Calculated properties

[r²SCAN+U] Ca2TaWO6 (P21/c), at 600 K: phonon frequency at which cumulative κ_lat reaches 50% of the total = 68 cm⁻¹, phonon frequency at which cumulative κ_lat reaches 90% of the total = 250 cm⁻¹
[DFT-HSE06] MgB2S4O16 (C2/c): calculated smallest direct gap = 8.51 eV, calculated band gap with SOC = 8.51 eV
[PET-OMat-S (machine-learned potential)] RhRu5 (Cmmm): E_form = 0.09 eV per atom
[DFT-PBEsol] CaCl4 (P-1): compression modulus = 15 GPa
[DFT-PBEsol] BaCaCuGe (R3m): elastic stiffness c13 = 9.31 GPa, elastic stiffness c33 = 28.23 GPa, elastic stiffness c44 = 2.87 GPa, unscreened plasma energy averaged over polarisation directions = 2.662 eV, Drude plasma frequency for light polarized in the basal plane = 3.034 eV, Drude plasma energy ħω_p along the c axis = 1.687 eV
[DFT-HSE06] CsPuVCl6 (P312): magnitude of the largest Pu magnetic moment within atomic spheres = 4.70 μ_B, magnitude of the largest V magnetic moment within atomic spheres = 2.50 μ_B
[DFT-PBEsol] Au2AgIn (P4/mmm): lowest zone-centre optic mode frequency (negative when imaginary) = 41.99 cm⁻¹, basal-plane ρ_e-ph at room temperature = 9.236 uOhm cm, ρ_ph(300 K) along c = 10.05 uOhm cm, conduction-electron mean free path at room temperature = 10.52 nm
[r²SCAN with HSE06 band edges] Cu2HfTe2S (C2/m), V_Te defect, site 4i at 0.07 0 0.79, in the growth that favours it most (remark: further charges may be stable): formation energy E_f of the defect with charge +2 for a Fermi level at the top of the valence band = 3.18 eV, formation energy E_f of the defect with charge +1 for a Fermi level at the top of the valence band = 3.17 eV, formation energy E_f of the defect with charge 0 for a Fermi level at the top of the valence band = 3.17 eV, formation energy E_f of the defect with charge -1 for a Fermi level at the top of the valence band = 3.97 eV
[DFT-r2SCAN] V2Pd8In (C2/m): In NQCC (absolute value) = 96.5 MHz, frequency of the uppermost In NQR line = 16.1 MHz
[SevenNet-0 (machine-learned potential)] YZnNiSn2 (I-4m2), on the lattice of YZnNiGe2: lowest zone-centre optic mode frequency (negative when imaginary) = -81.27 cm⁻¹
[DFT-r2SCAN] Mn3O2S (C2/m): mean atomic volume = 14.9 A^3/atom
[DFT-r2SCAN] Ba2Mg17 (R-3m), (01-12) face, half a plane of Mg termination above Ba: perpendicular relaxation of the outermost magnesium atoms away from the slab's central plane = -0.15 Å